Task: estimate the r2SCAN+D3(BJ)-ATM result for a substitutional zinc impurity at the lithium site ($\mathrm{Zn_{Li}}$) in tetragonal VLiN$_{2}$ (No. 122) (1/8 substitution).
Answer: substitution energy 1.19 eV

Q: What does r²SCAN give for VNi9Ga2 (P4/mmm)?
A: The avg. Bader charge (V) is 1.17 e, the avg. Bader charge (Ni) is -0.23 e and the avg. Bader charge (Ga) is 0.45 e.

Q: What does LAK give for ordered In₀.₅Ga₀.₂₅Al₀.₂₅Sb₀.₅As₀.₅ (Cm) (2 + 2 superlattice)?
A: The CBM effective mass is 0.06 m0.

Q: What does r2SCAN+rVV10 give for C12H21NO2 (P-1)?
A: The convex hull distance ΔE$_{hull}$ is 152 meV/atom, the cohesive energy per atom is 4.42 eV/atom and the calculated density is 1.25 g/cm^3.

Q: What does r2SCAN+rVV10 give for Ni$_{3}$P(110)/Ti$_{3}$AlC(100)?
A: The work of separation is 3.99 J m-2, the closest atomic contact across the interface is 1.94 Å and the ΔΦ (Ni$_{3}$P relative to Ti$_{3}$AlC) is 0.482 eV.

Task: estimate the GGA-PBEsol result for BaZrO3 (R-3).
Answer: low-frequency dielectric constant 15.8
Measurements on BaZrO3 (perovskite, Pm-3m) find a static permittivity of 43 (298 K).

Task: estimate the r2SCAN+rVV10 result for rhombohedral Pb$_{3}$CaBr$_{8}$ (No. 166).
Answer: m$_{e}$* in the ab plane 0.44 m0 and electron effective mass m$_{e}$* along the c direction 26 m0

Q: What does r²SCAN give for NaBa2Ag2 (P4/mbm)?
A: The PDOS(E$_{F}$) of barium 5d orbitals per eV per atom of Ba is 0.91 and the PDOS(E$_{F}$) of silver 4d orbitals per eV per atom of Ag is 0.021.

Task: estimate the r²SCAN result for tetragonal AlPdMg$_{4}$ (No. 97).
Answer: Im ε$_{inter}$ at ħω = 0.5 eV 130, Im ε$_{inter}$ at ħω = 0.75 eV 74, Im ε$_{inter}$ at ħω = 1 eV 45, Im ε$_{inter}$ at ħω = 1.25 eV 41, Im ε$_{inter}$ at ħω = 1.5 eV 24 and Im ε$_{inter}$ at ħω = 2 eV 15

Task: estimate the r²SCAN result for Sb-121 Mossbauer data on pyrite-type AuSb$_{2}$.
Answer: δ$_{IS}$ (Sb, rel. to InSb) -2.18 mm/s, e²qQ for Sb 1.15 mm/s, electric field gradient V$_{zz}$ at Sb -2.62 ×10²¹ V/m² and (V$_{xx}$ − V$_{yy}$)/V$_{zz}$ at the Sb site 0.00

Task: estimate the r2SCAN+U result for monoclinic FeSeO$_{3}$F (No. 14).
Answer: electric field gradient V$_{zz}$ at Fe 1.43 ×10²¹ V/m², (V$_{xx}$ − V$_{yy}$)/V$_{zz}$ at the Fe site 0.53, electric field gradient V$_{zz}$ at Se -35.3 ×10²¹ V/m², (V$_{xx}$ − V$_{yy}$)/V$_{zz}$ at the Se site 0.23, electric field gradient V$_{zz}$ at F 6.60 ×10²¹ V/m² and (V$_{xx}$ − V$_{yy}$)/V$_{zz}$ at the F site 0.68

Task: estimate the r²SCAN result for La2HfO5 (Pnma) (at 300 K).
Answer: 50% thermal conductivity accumulation frequency 46 1/cm and 90% thermal conductivity accumulation frequency 135 1/cm

Task: estimate the HSE06 result for monoclinic BiFeCa$_{2}$O$_{6}$ (No. 12) (remark: not the ground state).
Answer: max. atomic spin moment m$_{s}$ 4.205 μ_B

Task: estimate the r2SCAN+U result for triclinic CoSO$_{4}$F (No. 2) (T/K = 600).
Answer: lattice heat conductivity 1.8 W/(m K), isotopically pure κ$_{ph}$ 1.8 W/(m K), phonon thermal conductivity for a grain size of 100 nm 1.7 W/(m K), thermal diffusivity α (lattice only) 0.60 mm²/s, constant-volume heat capacity 3.01 MJ/(m³ K) and mode-heat-capacity-weighted average anharmonic linewidth as a percentage of frequency 6.9

Task: estimate the r²SCAN result for trigonal Cu$_{2}$CaSrAs$_{2}$ (No. 164).
Answer: second-order elastic constant C$_{11}$ 166 GPa, second-order elastic constant C$_{12}$ 42.0 GPa, second-order elastic constant C$_{13}$ 30.4 GPa, second-order elastic constant C$_{33}$ 93.8 GPa, second-order elastic constant C$_{44}$ 39.5 GPa and second-order elastic constant C$_{14}$ 4.2 GPa

Q: What does GGA-PBEsol give for YAlO2S (P4mm) (remark: without LO-TO splitting)?
A: The maximum zone-center phonon frequency (no LO-TO splitting) is 633 1/cm.

Task: estimate the HSE06 result for Pt2GeO6 (C2/m).
Answer: theoretical minimum direct energy gap 3.62 eV, theoretical E$_{g}$ (with SOC) 3.29 eV and theoretical spin-orbit-corrected direct band-gap energy 3.65 eV

Q: What does r2SCAN shifted to the HSE06 gap give for BaBi2Al4O12 (I4/m)?
A: The E$_{onset}$ (direct absorption, α = 1/μm) is 3.77 eV, the theoretical optical absorption onset relative to E$_{g}$ is 0.43 eV, the E$_{onset}$ (direct absorption, α = 10/μm) is 4.16 eV, the α$_{dir}$(589 nm) is 0.00 per μm and the limiting efficiency of a 0.5-micrometre-thick solar cell based on the direct absorption spectrum is 0.4 %.

Q: What does HSE06 give for Hg2Ni2SF6 (Fd-3m)?
A: The theoretical energy gap is 3.16 eV.

Task: estimate the r²SCAN result for Sr2Ag3Al4Si (P-4m2).
Answer: density of states at the Fermi level 0.42 per eV per atom

Task: estimate the r2SCAN with spin–orbit coupling result for Ca3BiAs (Pmmn) (remark: The undoped crystal's own electrons and holes change the coefficient by 10 μV/K or more up to 10¹⁹ per cm³ at 900 K, and the second set's often at heavier doping and lower temperature too. Those values, of which some even have their sign reversed, hang on the gap, and on giving electrons and holes the same relaxation time. r2SCAN usually makes a gap too narrow. HSE06 gives these bands a gap of 0.90 eV).
Answer: thermopower of the undoped material at 600 K assuming DOS-proportional scattering -78 μV K⁻¹ and thermopower of the undoped material at 900 K assuming DOS-proportional scattering -27 μV K⁻¹

Task: estimate the HSE06 result for a carbon–phosphorus defect pair (CN–PSi) in beta-Si$_{3}$N$_{4}$ (remark: some electrons of C_N–P_Si(-4) may be the host's own; C_N–P_Si(-4) may not be converged).
Answer: M$_{tot}$ (q = -4) 0 μ_B

Q: What does r²SCAN give for tetragonal PtLaCaSr$_{2}$ (No. 123)?
A: The average Bader volume per Sr atom is 26.9 Å^3, the average Bader volume per Ca atom is 61.2 Å^3, the average Bader volume per La atom is 45.9 Å^3 and the average Bader volume per Pt atom is 48.5 Å^3.

Q: What does r²SCAN give for rhombohedral Cr$_{2}$S$_{3}$ (No. 167)?
A: The convex hull distance ΔE$_{hull}$ is 7 meV/atom, the cohesive energy per atom is 4.20 eV/atom and the calculated density is 3.89 g/cm^3.
Measurements on Cr2S3 (phase not stated) find a cohesive energy of 4.05 eV per atom (heats of formation) and a density of 3.8 g/cm³.